1. LiSi₂P₃ in Cc: r2SCAN+rVV10 conventional cell volume 448.8 Å³, number of atoms in the cell 24
2. AlB₂N₃ in R32: rVV10 conventional cell volume (hexagonal axes) 376.9 Å³, number of formula units Z 6
3. Ni3TeO6 in R3: optB88-vdW unit-cell volume (hexagonal axes, Z = 3) 316.8 Å³, volume per atom 10.56 Å³
4. In₂Al₂Se₃S₃ in C2: DFT (PBEsol) cell volume V 422.3 Å³, number of atoms in the cell 20, volume per atom 21.11 Å³